Formula; Space group; Method; avg. Im ε_inter for λ from 800 to 2500 nm
SrPd5Bi2 intermetallic; Immm; r²SCAN; 33
lanthanum yttrium silicide (La2YSi2); P4/mbm; r²SCAN; 26
Hf3NiRu2GaAl2; Amm2; r²SCAN; 35
VFe2Zn; P4/mmm; r²SCAN; 36
Pd3Ag2Zn intermetallic; Cmmm; r²SCAN; 22
TiRhPdSn intermetallic; I-4m2; r²SCAN; 35
Sc6FeIn2 intermetallic; P-62m; r²SCAN; 32
Zr2Rh5Ga; Pbam; r²SCAN; 30
ScTi3Ga3 intermetallic; P63/m; r²SCAN; 37
CaIrSn; P4/nmm; r2SCAN+rVV10; 14
FeCoRh intermetallic; I4mm; r²SCAN; 33
ScZnGe; P63/mmc; r²SCAN; 25
lanthanum rhodium boride (La2Rh9B6); P6/mmm; r²SCAN; 23
palladium telluride (Pd5Te); C2/m; r²SCAN; 48
palladium boride (Pd3B); Imm2; r²SCAN; 37
Mg8InBi6 intermetallic; R-3; r2SCAN+rVV10; 7.9
Pt6Ge2Si; P-62m; r²SCAN; 18
titanium iridium germanide (TiIrGe); P-62c; r²SCAN; 26
magnesium rhodium boride (MgRh4B4); P42/nmc; r²SCAN; 29
magnesium ruthenium germanide (MgRuGe2); Cmcm; r²SCAN; 28
LaRh2IrAl4 intermetallic; R-3m; r²SCAN; 28
hafnium zirconium tantalum silicide (HfZrTa2Si2); I4mm; r²SCAN; 31
Y2Ti2Si2C; I4/mmm; r²SCAN; 21
CaRhBN; P4/nmm; r²SCAN; 10
HfGa intermetallic; Pbcm; r²SCAN; 37
TiPt8Zn2 intermetallic; C2/m; r²SCAN; 54
titanium niobium gallium nitride (TiNbGaN); P-6m2; r²SCAN; 33
SrCuAgSn2 intermetallic; I-4m2; r²SCAN; 11
LaPtCuGe2; I-4m2; r²SCAN; 20
yttrium copper phosphide (Y2CuP); Amm2; r²SCAN; 15
La3Pt2Au3 intermetallic; Cmcm; r²SCAN; 37
Ti6NiAl2 intermetallic; P-62m; r²SCAN; 29